* CaBa2Te3 (Fddd): r²SCAN+rVV10 electron mass (along b) 0.37 m_e, electron mass (along a) 0.38 m_e, electron mass (along c) 0.41 m_e
* LaMnF7 (P21/c): r²SCAN+U electron mass (at 8° from c) 13 m_e, electron mass (along b) 22 m_e, electron mass (at 8° from the normal to the bc plane) 36 m_e
* GaAg2BS4 (I-4): r2SCAN electron mass (in the ab plane) 0.23 m_e, electron mass (along c) 0.22 m_e
* CsIBr6 (C2/m): r²SCAN+rVV10 electron mass (at 23° from the normal to the ab plane) 0.21 m_e, electron mass (along b) 0.30 m_e, electron mass (at 7° from [10−1]) 47 m_e
* barium pyroborate (Immm): r2SCAN electron mass (along c) 0.45 m_e, electron mass (along a) 0.64 m_e, electron mass (along b) 0.70 m_e
* silver hexafluorotantalate (C2/m): r2SCAN electron mass (along b) 3.5 m_e, electron mass (at 9° from the normal to the bc plane) 6.3 m_e, electron mass (at 9° from c) 7.1 m_e
* AgScCl4 (C2/m): r²SCAN+rVV10 electron mass (along b) 0.67 m_e, electron mass (along a) 28 m_e
* Ga9Rb2Cs (I-4m2): r2SCAN electron mass (in the ab plane) 0.50 m_e, electron mass (along c) 0.57 m_e
* Ra3Yb4O9 (R32): r2SCAN electron mass (in the ab plane) 34 m_e
* CH10AlFN2O6P2 (Cmcm): r²SCAN+rVV10 electron mass (along a) 0.55 m_e, electron mass (along c) 0.58 m_e, electron mass (along b) 0.59 m_e
* Dy2CeRb3S6 (C2/m): r²SCAN+rVV10 electron mass (along b) 0.65 m_e, electron mass (at 3° from the normal to the bc plane) 0.67 m_e, electron mass (at 3° from c) 0.74 m_e
* Ga11LaSr2O20 (Cm): r2SCAN electron mass (along b) 0.34 m_e, electron mass (along c) 0.35 m_e, electron mass (normal to the bc plane) 0.37 m_e
* BaB2Se4 (Cc): r²SCAN+rVV10 electron mass (at 11° from a) 0.92 m_e, electron mass (along b) 1.3 m_e, electron mass (at 11° from the normal to the ab plane) 2.3 m_e
* MnAsO4 (Cmmm): r²SCAN+U electron mass (along c) 6.4 m_e, electron mass (along a) 26 m_e, electron mass (along b) 34 m_e
* ZrAc3K3S8 (R-3m): r²SCAN+rVV10 electron mass (in the ab plane) 0.60 m_e, electron mass (along c) 2.4 m_e
* Cd2Fr2Te2S (C2/m): r²SCAN+rVV10 electron mass (along b) 0.19 m_e, electron mass (at 9° from a) 0.22 m_e, electron mass (at 9° from the normal to the ab plane) 0.30 m_e